Computed values

Formula; Space group; Theory; Remark; Result
Pb3MgSe4; R-3m; r²SCAN+rVV10; -; net moment 0.00 μB/formula unit
ZnCo2O4; Fd-3m; DFT-r2SCAN; -; net magnetic moment 0.00 μB per formula unit
pyrite-type NiS2; Pa-3; vdW-DF3-opt2; in its own antiferromagnetic order; total spin moment per formula unit 0.00 μB
orthorhombic Cd4ZnS5; Cmc2_1; r²SCAN+rVV10; -; net magnetic moment 0.00 μB per formula unit
Ti3GeC2 MAX phase; -; vdW-DF-cx; -; total magnetic moment 0.00 μB/formula unit
alpha-MgH2; P42/mnm; DFT-r2SCAN; -; total magnetic moment 0.00 μB per formula unit
triclinic Hg10Zn6BeTcO18; P1; DFT-r2SCAN; the magnetic order is undecided; total magnetic moment 3.00 μB/formula unit
tetragonal ZrAsP; P4/nmm; DFT (LDA); -; net magnetic moment 0.00 μB/formula unit
trigonal AgScZr2Te6; P312; DFT-r2SCAN; -; magnetic moment per formula unit 0.00 μB
cubic FeNi; Fd-3m; DFT-PBEsol; -; net magnetisation 3.2 μB per formula unit
hexagonal Laves phase zirconium dialuminide; -; DFT-r2SCAN; -; magnetic moment 0.00 μB per formula unit
tetragonal Na2MgZnP2; P-4m2; HSEsol; -; magnetic moment 0.00 μB per formula unit
orthorhombic SrCa3Ag4; Pmm2; DFT-r2SCAN; -; total magnetic moment 0.00 μB/formula unit
orthorhombic U2PuO6; Immm; r²SCAN+U; -; total spin moment 0.00 μB/formula unit
monoclinic ScCI; C2/m; r²SCAN+rVV10; -; net magnetisation 0.00 μB per formula unit
monoclinic BeSiAsP; Cc; r²SCANh; -; magnetic moment per formula unit 0.00 μB